DFT results

Sr₂TeF₂ [I4/mmm, tetragonal] / DFT-PBEsol (remark: doubtful) / mean electron mass 0.45 m_e
amorphous ZrO2, interstitial Li / DFT-HSE06 (remark: this method failed its lab check; a learned potential made the glass; the carrier often lies away from the defect) / standard deviation over sites of the transition level above valence band (+1/0) 0.13 eV